Within PBEsol, rhombohedral CoCu2Al intermetallic (R-3m) is found to have a unit-cell volume (hexagonal axes, Z = 3) of 143.7 Å³ and a volume per atom of 11.98 Å³. Within r2SCAN, rhombohedral manganese zinc nitride Mn2ZnN (R3m) is found to have a unit-cell volume (hexagonal axes) of 144.2 Å³ and a number of atoms in the cell of 12. CdHg4SSe4 (I-4m2) was studied in HSE06, where its unit-cell volume equals 573.1 Å³ and its number of atoms in the cell equals 20. cubic zinc molybdenum oxide (F-43m) was studied in r2SCAN, where its unit-cell volume equals 611.5 Å³, its number of atoms in the cell equals 24 and its volume per atom equals 25.48 Å³. Within r2SCAN+rVV10, MgSiTeO5 (P212121) is found to have a unit-cell volume of 388.8 Å³ and a number of atoms in the cell of 32. Within SevenNet-0 (machine-learned potential), orthorhombic vanadium iron boride VFe2B4 (Immm) is found to have a unit-cell volume of 111.0 Å³, a number of atoms in the cell of 14 and a volume per atom of 7.926 Å³. Within r2SCAN+rVV10, trigonal Zn(OCN)2 (P-3m1) is found to have a unit-cell volume of 85.68 Å³ and a number of atoms in the cell of 7. Within r2SCAN, monoclinic RhRu3Ni2 intermetallic (Pm) (remark: doubtful: a missing or small moment may come from starting with too little spin, or none) is found to have a unit-cell volume (Z = 1) of 76.06 Å³. Y2OsAgC (P4/mmm) was studied in HISS, where its unit-cell volume (5 atoms) equals 95.85 Å³. Within PET-OMat-S (machine-learned potential), tetragonal Pt8Al intermetallic (I4/mmm) is found to have a unit-cell volume of 276.3 Å³ and a number of formula units Z of 2. Within r2SCAN+rVV10, monoclinic Cu2CdI2Br2 (P2) is found to have a unit-cell volume of 205.8 Å³, a number of atoms in the cell of 7 and a volume per atom of 29.40 Å³. Within PBEsol, orthorhombic tungsten molybdenum silicide W2MoSi6 (Fmmm) is found to have a unit-cell volume of 479.5 Å³, a number of formula units Z of 4 and a volume per atom of 13.32 Å³. Within PET-OMAD-S+D3(BJ) (machine-learned potential), HfSn2PtSe8 (Cm) is found to have a unit-cell volume of 536.9 Å³ and a number of atoms in the cell of 24. orthorhombic rubidium cobalt protactinium sulfide RbCoPaS3 (Cmcm) was studied in r2SCAN, where its unit-cell volume (24 atoms) equals 585.8 Å³ and its volume per atom equals 24.41 Å³. Within r2SCAN+D3(BJ), monoclinic ordered InSe0.5S0.5 (Cm) is found to have a unit-cell volume of 203.3 Å³ and a number of atoms in the cell of 8. NbNiCuZn (P4mm) was studied in r2SCAN, where its unit-cell volume equals 52.88 Å³ and its number of formula units Z equals 1. Within MACE-MPA-0 (machine-learned potential), cubic ordered Zn0.25Cd0.75Te (P-43m) is found to have a unit-cell volume (8 atoms) of 279.4 Å³ and a volume per atom of 34.92 Å³. Within HSE06, trigonal lithium yttrium sulfide LiYS2 (P-3m1) is found to have a unit-cell volume (4 atoms) of 82.35 Å³. Within rVV10, Sc5Ga3 (P63/mcm) is found to have a unit-cell volume of 338.2 Å³ and a number of formula units Z of 2. monoclinic PbGeS3 (P21/c) was studied in r2SCAN+rVV10, where its unit-cell volume equals 497.8 Å³, its number of atoms in the cell equals 20 and its volume per atom equals 24.89 Å³. DyCu2Pb (Fm-3m) was studied in r2SCAN, where its unit-cell volume equals 302.0 Å³ and its number of formula units Z equals 4. Within r2SCAN, monoclinic Cs4PdSn4 intermetallic (C2/c) is found to have a unit-cell volume (36 atoms) of 1530 Å³ and a volume per atom of 42.51 Å³. monoclinic Hf2ZrS4Se2 (Cm) was studied in vdW-DF3-opt1, where its unit-cell volume (18 atoms) equals 410.0 Å³. Within r2SCAN, monoclinic strontium lead tantalum oxide SrPbTa2O7 (C2) is found to have a unit-cell volume of 397.8 Å³, a number of formula units Z of 2 and a volume per atom of 18.08 Å³. Ca3Pt8Cu (R3m) was studied in r2SCAN, where its unit-cell volume (hexagonal axes) equals 652.7 Å³ and its number of formula units Z equals 3. Within PET-MAD-S 1.6 (machine-learned potential), rhombohedral Cs6OBr4 (R-3c) is found to have a unit-cell volume (hexagonal axes, Z = 6) of 2854 Å³. hexagonal TiMnGa intermetallic (P-62m) was studied in r2SCAN, where its unit-cell volume (Z = 3) equals 138.1 Å³. Cs5AuSn4 (I-4) was studied in PBE, where its unit-cell volume (20 atoms) equals 1022 Å³. Within PBE, AgScSTe (P1) is found to have a unit-cell volume (Z = 4) of 462.4 Å³ and a volume per atom of 28.90 Å³. Within HSE06, orthorhombic CaCu2Co2AuGe2O12 (Pnnn) is found to have a unit-cell volume of 376.8 Å³, a number of atoms in the cell of 40 and a volume per atom of 9.420 Å³. Within vdW-DF3-opt2, monoclinic RhRu4Ni3 intermetallic (P2/m) is found to have a unit-cell volume (8 atoms) of 101.2 Å³. Within r2SCAN, Mg2YPd4Al (R-3m) is found to have a unit-cell volume (hexagonal axes) of 405.8 Å³ and a number of formula units Z of 3.